Computed values

Task: estimate the PBEsol result for SrAg2Zn2 [I4/mmm].
Answer: unit-cell volume (10 atoms) 209.3 Å³

Task: estimate the r2SCAN result for Nb2NiIr5 [P4/mmm].
Answer: unit-cell volume (8 atoms) 115.4 Å³

Q: What does BLYP give for SrMo2Si2C [P4/mmm]?
A: The unit-cell volume (Z = 1) is 104.7 Å³.

Q: What does r2SCAN+U give for Al3TaMo4O20 [P-1]?
A: The unit-cell volume is 394.2 Å³ and the number of formula units Z is 1.

Q: What does PBE give for CrSeO6 [Pmma]?
A: The unit-cell volume is 253.4 Å³ and the number of formula units Z is 2.

Q: What does LDA give for cubic TaC?
A: The unit-cell volume (8 atoms) is 85.83 Å³ and the volume per atom is 10.73 Å³.

Task: estimate the LDA result for Cs2Al2As2S [C2/m].
Answer: unit-cell volume (Z = 2) 388.1 Å³

Task: estimate the r2SCAN result for TiCoH4 [Cmcm].
Answer: unit-cell volume 155.3 Å³ and number of atoms in the cell 24

Task: estimate the r2SCAN+rVV10 result for Ba3S4I2 [C2/c].
Answer: unit-cell volume (Z = 4) 1186 Å³ and volume per atom 32.94 Å³

Task: estimate the revPBE result for PbCdS2 [R3m].
Answer: unit-cell volume (hexagonal axes) 381.2 Å³, number of formula units Z 3 and volume per atom 31.77 Å³

Q: What does r2SCAN+U give for Ruddlesden–Popper Sr3V2O7 [I4/mmm]?
A: The unit-cell volume (Z = 2) is 302.4 Å³.

Q: What does r2SCAN+rVV10 give for Ag2CuSnSe4 [I-4]?
A: The unit-cell volume is 400.5 Å³ and the number of formula units Z is 2.

Q: What does r2SCAN give for La2Mg17 [P63/mmc]?
A: The unit-cell volume (38 atoms) is 940.1 Å³.

Task: estimate the HSE06 result for Mg2AlIn3Te8 [C2].
Answer: unit-cell volume 984.6 Å³ and number of formula units Z 2

Task: estimate the r2SCAN result for Si3CS8 [C2].
Answer: unit-cell volume (Z = 2) 587.2 Å³

Task: estimate the PBEsol result for Rb2NbBr2I4 [C2/m].
Answer: unit-cell volume (18 atoms) 662.1 Å³